Computed values

[PBE] Sr2GaVO6 [Fm-3m], Cl substituting for O, 1 in 24: total spin moment per cell = 1 Bohr magnetons, largest single-site spin moment (m_max) = 0.688 Bohr magnetons
[HSE06] In₂AlP₃ [P3m1, No. 156], V_P× defect (next to 3 Al and 1 In), 24-atom cell (remark: doubtful): total spin moment per cell = 0.500 Bohr magnetons, largest single-site spin moment (m_max) = 0.034 Bohr magnetons
[RPBE] SiC₇ [P4̄2m, No. 111], V_Si× defect, under -1% of biaxial strain in the (001) plane, 32-atom cell: total spin moment per cell = 2 Bohr magnetons, largest single-site spin moment (m_max) = 0.228 Bohr magnetons
[revPBE+D3] Mg₂SnGeO₆ [R3, No. 146], V_Sn× defect, 40-atom cell: total spin moment per cell = 4 Bohr magnetons, largest single-site spin moment (m_max) = 0.370 Bohr magnetons
[PBE+D3(BJ)] InGaSe₂ [P3m1, No. 156], Sn_Ga defect (site 2 of 4), 8.33% Sn (remark: doubtful): total spin moment per cell = 0.251 Bohr magnetons, largest single-site spin moment (m_max) = 0.044 Bohr magnetons
[PBEsol] ZnCdRh₄O₈ [F4̄3m, No. 216], V_Rh× defect, 28-atom cell (remark: doubtful: the moment doesn't fit the electron count, so bands are partly filled on this k-mesh): total spin moment per cell = 0.866 Bohr magnetons, largest single-site spin moment (m_max) = 0.170 Bohr magnetons
[PBEsol] Li₂TaNbO₆ [R3, No. 146], Co_Li defect (site 1 of 2), 1 in 8: total spin moment per cell = 2 Bohr magnetons, largest single-site spin moment (m_max) = 1.950 Bohr magnetons
[PBE] LiAlS₂ [R3m, No. 160], Mg_Al defect, 1 in 7 (remark: doubtful: the moment doesn't fit the electron count, so bands are partly filled on this k-mesh): total spin moment per cell = 0.593 Bohr magnetons, largest single-site spin moment (m_max) = 0.110 Bohr magnetons
[PBEsol] SrTiGeO5 [P21/c], neutral O vacancy (site 4 of 5), 32-atom cell: total spin moment per cell = 1.945 Bohr magnetons, largest single-site spin moment (m_max) = 0.368 Bohr magnetons
[r2SCAN] trigonal Cs₃Sb₂Br₉, Pb_Sb defect, 1 in 4 (remark: doubtful: the moment doesn't fit the electron count, so bands are partly filled on this k-mesh): total spin moment per cell = 0.536 Bohr magnetons, largest single-site spin moment (m_max) = 0.050 Bohr magnetons
[PBE] CdHgTe₂ [P3m1, No. 156], Cd_Te× defect (next to 1 Cd and 3 Hg), 36-atom cell (remark: doubtful): total spin moment per cell = 0.132 Bohr magnetons, largest single-site spin moment (m_max) = 0.017 Bohr magnetons
[r2SCAN] Mg3In2SiO8 [P1], neutral In vacancy (site 1 of 2), 28-atom cell: total spin moment per cell = 3.001 Bohr magnetons, largest single-site spin moment (m_max) = 0.623 Bohr magnetons
[LDA] Cu2InGaO4 [Pmma], neutral In vacancy, 32-atom cell: total spin moment per cell = 3 Bohr magnetons, largest single-site spin moment (m_max) = 0.325 Bohr magnetons
[r2SCAN] Si₂N₂O [Cmc2₁, No. 36], V_N× defect, 30-atom cell: total spin moment per cell = 1 Bohr magnetons, largest single-site spin moment (m_max) = 0.181 Bohr magnetons
[HSEsol] cotunnite-type CaH₂, Lu_Ca defect, 1 in 8 (remark: doubtful): total spin moment per cell = 0.499 Bohr magnetons, largest single-site spin moment (m_max) = 0.046 Bohr magnetons
[PBE] Sr₂CuTeO₆ [I4/m, No. 87], N_O defect (5-fold site), 16.7% N (remark: doubtful: the moment doesn't fit the electron count, so bands are partly filled on this k-mesh): total spin moment per cell = 1.863 Bohr magnetons, largest single-site spin moment (m_max) = 0.584 Bohr magnetons
[r2SCAN] InGaAl₃As₅ [R3m, No. 160], Zn_In defect, 1 in 4 (remark: doubtful: the moment doesn't fit the electron count, so bands are partly filled on this k-mesh): total spin moment per cell = 0.556 Bohr magnetons, largest single-site spin moment (m_max) = 0.057 Bohr magnetons
[PBEsol] Co₂Zn₁₁ [I4̄3m, No. 217], Ni_Zn defect (site 1 of 3), 1 in 22: total spin moment per cell = 0.995 Bohr magnetons, largest single-site spin moment (m_max) = 0.266 Bohr magnetons